crystal & space group & theory & result & experimental value \\
\hline
La2AgAlSe5 & Cmc21, No. 36 & r2SCAN+rVV10 shifted to the HSE06 gap & static refractive index n(0) 2.80; electronic dielectric constant 7.86; n at 589 nm 3.16; zero-frequency electronic birefringence Δn(0) 0.020; 589 nm birefringence 0.096; photon energy at which the direct absorption coefficient reaches 1 μm⁻¹ 1.98 eV & - \\
NaZn2BO4 & I-42m, No. 121 & r2SCAN shifted to the HSE06 gap & static refractive index n(0) 1.77; electronic dielectric constant 3.13; n at 589 nm 1.79; zero-frequency electronic birefringence Δn(0) 0.021; 589 nm birefringence 0.021; Abbe number (νd) 46 & - \\
La3GdHf4O14 & R-3m, No. 166 & r2SCAN shifted to the HSE06 gap & static refractive index n(0) 1.99; electronic dielectric constant 3.96; n at 589 nm 2.02; zero-frequency electronic birefringence Δn(0) 0.003; 589 nm birefringence 0.003; Abbe number (νd) 48 & - \\
Sr2PdO4 & Pbam, No. 55 & r2SCAN shifted to the HSE06 gap & static refractive index n(0) 2.30; electronic dielectric constant 5.28; n at 589 nm 2.48; zero-frequency electronic birefringence Δn(0) 0.266; 589 nm birefringence 0.332; photon energy at which the direct absorption coefficient reaches 1 μm⁻¹ 2.45 eV & - \\
Pb2SCl2 & P-3m1 & r2SCAN+rVV10 shifted to the HSE06 gap & static refractive index n(0) 2.52; electronic dielectric constant 6.33; n at 589 nm 2.72; zero-frequency electronic birefringence Δn(0) 0.126; 589 nm birefringence 0.148; photon energy at which the direct absorption coefficient reaches 1 μm⁻¹ 2.93 eV & - \\
C10H10N2NaO4ReS2 & P-1, No. 2 & r2SCAN+rVV10 shifted to the HSE06 gap & static refractive index n(0) 1.92; electronic dielectric constant 3.71; n at 589 nm 1.99; zero-frequency electronic birefringence Δn(0) 0.335; 589 nm birefringence 0.385; Abbe number (νd) 19 & - \\
C8H6N4OS & P-1, No. 2 & r2SCAN+rVV10 shifted to the HSE06 gap & static refractive index n(0) 1.82; electronic dielectric constant 3.31; n at 589 nm 1.87; zero-frequency electronic birefringence Δn(0) 0.194; 589 nm birefringence 0.207; Abbe number (νd) 22 & - \\
NaGa3Te5 & R32, No. 155 & r2SCAN+rVV10 shifted to the HSE06 gap & static refractive index n(0) 2.85; electronic dielectric constant 8.12; n at 589 nm 3.33; zero-frequency electronic birefringence Δn(0) 0.054; 589 nm birefringence 0.012; photon energy at which the direct absorption coefficient reaches 1 μm⁻¹ 2.04 eV & - \\
Na2LiBi & P63/mmc, No. 194 & r2SCAN+rVV10 shifted to the HSE06 gap & static refractive index n(0) 3.01; electronic dielectric constant 9.08; n at 589 nm 3.83; zero-frequency electronic birefringence Δn(0) 0.074; 589 nm birefringence 0.310; photon energy at which the direct absorption coefficient reaches 1 μm⁻¹ 0.65 eV & - \\
Pb3Ho2Sn3S12 & Pmc21, No. 26 & r2SCAN shifted to the HSE06 gap & static refractive index n(0) 2.91; electronic dielectric constant 8.44; n at 589 nm 3.30; zero-frequency electronic birefringence Δn(0) 0.058; 589 nm birefringence 0.174; photon energy at which the direct absorption coefficient reaches 1 μm⁻¹ 1.91 eV & - \\
CaTaWO6 & P42nm, No. 102 & r2SCAN+U shifted to the HSE06 gap & static refractive index n(0) 2.32; electronic dielectric constant 5.38; n at 589 nm 2.34; zero-frequency electronic birefringence Δn(0) 0.012; 589 nm birefringence 0.187; photon energy at which the direct absorption coefficient reaches 1 μm⁻¹ 1.61 eV & - \\
Na2Li3CoO4 & Pnnm, No. 58 & r2SCAN+U shifted to the HSE06 gap & static refractive index n(0) 1.75; electronic dielectric constant 3.07; n at 589 nm 1.80; zero-frequency electronic birefringence Δn(0) 0.049; 589 nm birefringence 0.059; Abbe number (νd) 19 & - \\
NaInI4 & P21/c, No. 14 & r2SCAN+rVV10 shifted to the HSE06 gap & static refractive index n(0) 2.00; electronic dielectric constant 4.01; n at 589 nm 2.09; zero-frequency electronic birefringence Δn(0) 0.051; 589 nm birefringence 0.060; Abbe number (νd) 14 & - \\
CaAsP & Cc, No. 9 & r2SCAN shifted to the HSE06 gap & static refractive index n(0) 3.37; electronic dielectric constant 11.4; n at 589 nm 3.85; zero-frequency electronic birefringence Δn(0) 0.581; 589 nm birefringence 0.451; photon energy at which the direct absorption coefficient reaches 1 μm⁻¹ 1.27 eV & - \\
rosenhahnite (Ca3Si3O8(OH)2) & - & r2SCAN shifted to the HSE06 gap & static refractive index n(0) 1.63; electronic dielectric constant 2.66; n at 589 nm 1.64; zero-frequency electronic birefringence Δn(0) 0.020; 589 nm birefringence 0.021; Abbe number (νd) 71 & refractive index = 1.64 (rosenhahnite, at 589 nm, triclinic) \\
CuNbF6 & Fm-3m, No. 225 & r2SCAN shifted to the HSE06 gap & static refractive index n(0) 1.84; electronic dielectric constant 3.39; n at 589 nm 2.29; photon energy at which the direct absorption coefficient reaches 1 μm⁻¹ 2.49 eV; theoretical absorption onset energy minus bandgap 0.54 eV; photon energy at which the direct absorption coefficient reaches 10 μm⁻¹ 2.53 eV & - \\
NaTl3Fe2Cl8 & C2, No. 5 & r2SCAN+U+rVV10 shifted to the HSE06 gap & static refractive index n(0) 1.87; electronic dielectric constant 3.49; n at 589 nm 1.92; zero-frequency electronic birefringence Δn(0) 0.054; 589 nm birefringence 0.061; Abbe number (νd) 26 & - \\
CsVMoF6 & Imma, No. 74 & r2SCAN+U shifted to the HSE06 gap & static refractive index n(0) 1.55; electronic dielectric constant 2.40; n at 589 nm 1.57; zero-frequency electronic birefringence Δn(0) 0.021; 589 nm birefringence 0.030; photon energy at which the direct absorption coefficient reaches 1 μm⁻¹ 2.82 eV & - \\
Ni5(TeO3)4Cl2 & C2/c, No. 15 & r2SCAN+U+rVV10 shifted to the HSE06 gap & static refractive index n(0) 2.03; electronic dielectric constant 4.13; n at 589 nm 2.09; zero-frequency electronic birefringence Δn(0) 0.101; 589 nm birefringence 0.114; Abbe number (νd) 26 & - \\
NaTl2MnCl6 & I4/m & r2SCAN+U+rVV10 shifted to the HSE06 gap & static refractive index n(0) 2.03; electronic dielectric constant 4.13; n at 589 nm 1.99; zero-frequency electronic birefringence Δn(0) 0.128; 589 nm birefringence 0.270; photon energy at which the direct absorption coefficient reaches 1 μm⁻¹ 1.72 eV & - \\
Rb2LiNbS4 & Fddd, No. 70 & r2SCAN+rVV10 shifted to the HSE06 gap & static refractive index n(0) 2.08; electronic dielectric constant 4.34; n at 589 nm 2.21; zero-frequency electronic birefringence Δn(0) 0.087; 589 nm birefringence 0.112; Abbe number (νd) 11 & - \\
C15H10BrNO2 & Cc & r2SCAN+rVV10 shifted to the HSE06 gap & static refractive index n(0) 1.83; electronic dielectric constant 3.35; n at 589 nm 1.90; zero-frequency electronic birefringence Δn(0) 0.378; 589 nm birefringence 0.471; Abbe number (νd) 15 & - \\
MgVF5 & C2/c, No. 15 & r2SCAN+U shifted to the HSE06 gap & static refractive index n(0) 1.47; electronic dielectric constant 2.16; n at 589 nm 1.48; zero-frequency electronic birefringence Δn(0) 0.056; 589 nm birefringence 0.060; Abbe number (νd) 67 & - \\
BaSrBiNbO6 & P222, No. 16 & r2SCAN shifted to the HSE06 gap & static refractive index n(0) 2.22; electronic dielectric constant 4.94; n at 589 nm 2.31; zero-frequency electronic birefringence Δn(0) 0.029; 589 nm birefringence 0.038; Abbe number (νd) 17 & - \\
CaPbTeO6 & P312, No. 149 & r2SCAN shifted to the HSE06 gap & static refractive index n(0) 1.92; electronic dielectric constant 3.71; n at 589 nm 1.97; zero-frequency electronic birefringence Δn(0) 0.102; 589 nm birefringence 0.108; Abbe number (νd) 26 & - \\
CdP6N12H4 & Cmce, No. 64 & r2SCAN shifted to the HSE06 gap & static refractive index n(0) 1.94; electronic dielectric constant 3.78; n at 589 nm 1.97; zero-frequency electronic birefringence Δn(0) 0.034; 589 nm birefringence 0.039; Abbe number (νd) 47 & - \\
C18H14BrNO & P21 & r2SCAN+rVV10 shifted to the HSE06 gap & static refractive index n(0) 2.01; electronic dielectric constant 4.03; n at 589 nm 2.28; zero-frequency electronic birefringence Δn(0) 0.408; 589 nm birefringence 0.712; photon energy at which the direct absorption coefficient reaches 1 μm⁻¹ 2.49 eV & - \\
MnPa2S6 & Pnnm, No. 58 & r2SCAN+rVV10 shifted to the HSE06 gap & static refractive index n(0) 2.79; electronic dielectric constant 7.78; n at 589 nm 3.76; zero-frequency electronic birefringence Δn(0) 0.170; 589 nm birefringence 0.523; photon energy at which the direct absorption coefficient reaches 1 μm⁻¹ 1.96 eV & - \\
RaAm(CO3)2F & R-3m, No. 166 & r2SCAN shifted to the HSE06 gap & static refractive index n(0) 1.74; electronic dielectric constant 3.01; n at 589 nm 1.76; zero-frequency electronic birefringence Δn(0) 0.180; 589 nm birefringence 0.217; Abbe number (νd) 26 & - \\
LaAuTe2 & Pbcm & r2SCAN+rVV10 shifted to the HSE06 gap & static refractive index n(0) 3.53; electronic dielectric constant 12.5; n at 589 nm 4.48; zero-frequency electronic birefringence Δn(0) 0.310; 589 nm birefringence 0.558; photon energy at which the direct absorption coefficient reaches 1 μm⁻¹ 1.38 eV & - \\
C17H17BrO4 & P-1, No. 2 & r2SCAN+rVV10 shifted to the HSE06 gap & static refractive index n(0) 1.70; electronic dielectric constant 2.88; n at 589 nm 1.73; zero-frequency electronic birefringence Δn(0) 0.241; 589 nm birefringence 0.272; Abbe number (νd) 28 & - \\
Sr2PtRhO6 & C2/m, No. 12 & r2SCAN shifted to the HSE06 gap & static refractive index n(0) 3.37; electronic dielectric constant 11.4; n at 589 nm 4.22; zero-frequency electronic birefringence Δn(0) 0.486; 589 nm birefringence 0.714; photon energy at which the direct absorption coefficient reaches 1 μm⁻¹ 1.48 eV & - \\